HSE06 hybrid DFT gives tetragonal RbKCaH₄ (I4mm, tetragonal) a cell volume V (Z = 2) of 287.8 Å³ and a volume per atom of 20.56 Å³.

PET-OMAD-S (machine-learned potential) gives trigonal Ti₃Ta₂Nb₃C₄ (P3m1, trigonal) a unit cell volume of 160.6 Å³, a number of atoms in the cell of 12 and a volume per atom of 13.38 Å³.

HSE06 hybrid DFT gives Co4Al3Si (P4/mmm) (remark: doubtful) a unit-cell volume of 89.10 Å³ and a number of formula units Z of 1.

DFT-LDA predicts that tetragonal HgZn₂PSb (P4mm, tetragonal) has a unit cell volume (Z = 1) of 111.2 Å³ and a volume per atom of 22.25 Å³.

HSE06 hybrid DFT gives tetragonal BaSr₄Ca (P4/mmm, tetragonal) a unit-cell volume of 337.4 Å³ and a number of atoms in the cell of 6.

r2SCAN+rVV10 predicts that Zr2GeTiO8 (I-4) has a unit-cell volume of 253.0 Å³ and a number of atoms in the cell of 24.

r2SCAN meta-GGA predicts that orthorhombic Ca₅LaPd₆ (Cmmm, orthorhombic) has a cell volume V (Z = 2) of 531.6 Å³ and a volume per atom of 22.15 Å³.

SevenNet-0 (machine-learned potential) gives orthorhombic Pb₂HfTiO₆ (Pmm2, orthorhombic) a unit cell volume of 139.7 Å³ and a number of formula units Z of 1.

PBEsol+D3(BJ) gives tetragonal SrAgSeH (P4/nmm, tetragonal) a unit cell volume of 143.2 Å³ and a number of atoms in the cell of 8.

PET-OMat-S+D3(BJ) (machine-learned potential) predicts that trigonal NaLi₂AcP₂ (P3̄m1, trigonal) has a volume of the unit cell (Z = 1) of 112.3 Å³.

r2SCAN meta-GGA predicts that tetragonal CaSnN₂ (I4₁/amd, tetragonal) has a cell volume V (16 atoms) of 213.4 Å³ and a volume per atom of 13.34 Å³.

PET-OMat-S (machine-learned potential) gives tetragonal LuPtCd₂ (P4/mmm, tetragonal) a volume of the conventional unit cell (4 atoms) of 83.54 Å³ and a volume per atom of 20.88 Å³.

r2SCAN meta-GGA gives Re2O(PO4)2F (C2) a volume of the conventional unit cell (28 atoms) of 341.0 Å³ and a volume per atom of 12.18 Å³.

revPBE gives Ti (Im-3m) a volume of the unit cell (2 atoms) of 35.17 Å³.

r2SCAN meta-GGA gives orthorhombic TiWCo₆Al₄ (Pmmm, orthorhombic) a cell volume V (12 atoms) of 145.5 Å³.

r2SCAN meta-GGA gives trigonal MgTlBiCl₆ (P312, trigonal) a unit-cell volume of 280.4 Å³ and a number of atoms in the cell of 9.

PET-OMAD-S (machine-learned potential) predicts that Nb2CN (Amm2) has a cell volume V (Z = 6) of 259.6 Å³.

OFR2 predicts that hexagonal Hf₄AuC₂P (P6̄m2, hexagonal) has a unit-cell volume of 124.0 Å³ and a number of formula units Z of 1.

r2SCAN meta-GGA gives tetragonal Pd₇AlP₂Te₂ (I4/mmm, tetragonal) a cell volume V of 431.8 Å³, a number of formula units Z of 2 and a volume per atom of 17.99 Å³.

r2SCANh predicts that monoclinic Sr₅CaCu₁₂Si₆Se₂₄ (C2, monoclinic) has a cell volume V of 2235 Å³, a number of formula units Z of 2 and a volume per atom of 23.28 Å³.

r2SCAN+rVV10 predicts that B2 TiCo (Pm3̄m, cubic) has a conventional cell volume of 26.41 Å³ and a number of atoms in the cell of 2.

r2SCAN meta-GGA predicts that trigonal CsZr₂AsTe₂ (P3̄m1, trigonal) has a volume of the conventional unit cell (6 atoms) of 175.7 Å³.

r2SCAN+rVV10 gives orthorhombic EuBiSb (Cmcm, orthorhombic) a volume of the conventional unit cell of 359.0 Å³ and a number of atoms in the cell of 12.

DFT (PBEsol) gives hexagonal LiYbPb (P6̄m2, hexagonal) a unit cell volume of 216.7 Å³ and a number of atoms in the cell of 9.

PET-OMAD-S (machine-learned potential) predicts that chalcopyrite CdSnAs2 (I-42d) has a volume of the unit cell (Z = 4) of 448.1 Å³.

SevenNet-0 (machine-learned potential) predicts that orthorhombic Na₂YS₂F (Cmmm, orthorhombic) has a cell volume V (12 atoms) of 262.9 Å³ and a volume per atom of 21.90 Å³.

r2SCAN+rVV10 predicts that NaRuH2Cl8 (C2/m) has a unit cell volume (24 atoms) of 536.4 Å³.

DFT (PBEsol) gives monoclinic RbNaNb₂O₆ (Pm, monoclinic) (remark: doubtful: it relaxed to a cell whose proportions differ from the given one's by over 8%) a conventional cell volume of 128.7 Å³, a number of formula units Z of 1 and a volume per atom of 12.87 Å³.

PET-OMat-S+D3(BJ) (machine-learned potential) gives β-mercury sulfide a volume of the conventional unit cell of 207.5 Å³ and a number of formula units Z of 4.

r2SCAN+rVV10 gives Tl5CmS4 (C2/m) a unit cell volume of 573.0 Å³ and a number of atoms in the cell of 20.

MACE-MPA-0 (machine-learned potential) predicts that hexagonal TaNbN₂ (P6̄m2, hexagonal) has a cell volume of 43.64 Å³ and a number of formula units Z of 1.

DFT (PBE) predicts that Ti3WSi8 (Cm) has a unit-cell volume of 342.4 Å³ and a number of atoms in the cell of 24.